First-principles data

Formula  Space group  Functional  Result
Sr2NiCu  P63/mmc  r2SCAN meta-GGA  volume of the unit cell (Z = 2) 239.4 Å³
monoclinic hafnium titanium selenide (Hf4TiSe10)  C2/m  PET-MAD-S 1.6+D3(BJ) (machine-learned potential)  volume of the unit cell 733.8 Å³; number of formula units Z 2
tetragonal Au4CuBi4 intermetallic  I-42m  r2SCAN meta-GGA  volume of the unit cell 434.4 Å³; number of formula units Z 2
tetragonal Fe2Pt2Pd3 intermetallic  I4/mmm  DFT (PBE)  volume of the unit cell (Z = 2) 203.9 Å³
Pd4PtAg4  I4/mmm  HISS  volume of the unit cell 288.1 Å³; number of atoms in the cell 18
tetragonal Pt4Pd4Bi intermetallic  I4/mmm  r2SCAN meta-GGA  volume of the unit cell 287.8 Å³; number of atoms in the cell 18; volume per atom 15.99 Å³
tetragonal barium copper phosphide (BaCu2P2)  I4/mmm  PET-OMAD-S (machine-learned potential)  volume of the unit cell (10 atoms) 184.7 Å³
rock-salt LaS  Fm-3m  DFT (PBE)  volume of the unit cell 203.1 Å³; number of formula units Z 4; volume per atom 25.38 Å³
monoclinic La2Si2O7  C2/m  DFT (PBEsol)  volume of the unit cell 322.3 Å³; number of formula units Z 2; volume per atom 14.65 Å³
monoclinic C6H4S4  P21/c  rVV10  volume of the unit cell (Z = 4) 760.1 Å³; volume per atom 13.57 Å³
cubic ScFeRu2 intermetallic  Fm-3m  r2SCAN meta-GGA  volume of the unit cell 232.8 Å³; number of atoms in the cell 16; volume per atom 14.55 Å³
tetragonal yttrium copper phosphide (YCuP2)  I-4m2  SevenNet-0 (machine-learned potential)  volume of the unit cell (8 atoms) 143.3 Å³; volume per atom 17.91 Å³
inverse Heusler NiFe2Si  -  DFT (PBE)  volume of the unit cell 181.1 Å³; number of formula units Z 4
cubic perovskite MnKF3  -  MS2  volume of the unit cell (Z = 1) 73.65 Å³
monoclinic SnZn4Te4Se  Cm  DFT (PBEsol)  volume of the unit cell 578.9 Å³; number of atoms in the cell 20
cubic francium cesium tin iodide (FrCsSn2I6)  Fm-3m  r²SCAN+rVV10  volume of the unit cell (40 atoms) 1870 Å³
monoclinic Ni2V2Ba2As3P  C2  PET-OMat-S (machine-learned potential)  volume of the unit cell 419.1 Å³; number of atoms in the cell 20
hexagonal SrAg5 intermetallic  P6/mmm  HSE06 hybrid DFT  volume of the unit cell (Z = 1) 134.0 Å³; volume per atom 22.34 Å³
triclinic Ca3SrSb4S8F4  P1  r²SCAN+rVV10  volume of the unit cell 427.6 Å³; number of atoms in the cell 20
RuIrNiAl3  P4mm  DFT (PBEsol)  volume of the unit cell (Z = 1) 76.67 Å³; volume per atom 12.78 Å³
Mg7Al22O40  Cm  r²SCAN0  volume of the unit cell 1265 Å³; number of formula units Z 2; volume per atom 9.170 Å³
CsInSe2  C2/c  SevenNet-l3i5+D3(BJ) (machine-learned potential)  volume of the unit cell 588.3 Å³; number of formula units Z 4
monoclinic praseodymium phosphide (PrP2)  P21/c  r²SCAN+rVV10  volume of the unit cell 263.5 Å³; number of atoms in the cell 12
orthorhombic Sn3SiGe4  Amm2  rev-vdW-DF2  volume of the unit cell 454.2 Å³; number of formula units Z 2; volume per atom 28.38 Å³
tetragonal Sb12SiO20  I-4  HSE06 hybrid DFT  volume of the unit cell 1358 Å³; number of formula units Z 2
hexagonal Sc4SbN2S  P-6m2  r2SCAN meta-GGA  volume of the unit cell (8 atoms) 124.9 Å³
trigonal rubidium platinum silicide (Rb2PtSi2)  P-3m1  AM05  volume of the unit cell (Z = 1) 204.7 Å³
hexagonal SiSn  P63mc  DFT (PBE)  volume of the unit cell 111.3 Å³; number of formula units Z 2; volume per atom 27.83 Å³
hexagonal cesium niobium chloride (CsNbCl3)  P-6m2  r²SCAN+rVV10  volume of the unit cell 271.5 Å³; number of atoms in the cell 10
orthorhombic Zr2Zn3Sn intermetallic  Fmmm  r2SCAN meta-GGA  volume of the unit cell (Z = 8) 876.0 Å³
trigonal lithium zinc bismuth fluoride (LiZnBiF6)  P3  optB88-vdW  volume of the unit cell 107.7 Å³; number of formula units Z 1; volume per atom 11.97 Å³
orthorhombic MoGeSi  Cmmm  MACE-MPA-0 (machine-learned potential)  volume of the unit cell 174.7 Å³; number of atoms in the cell 12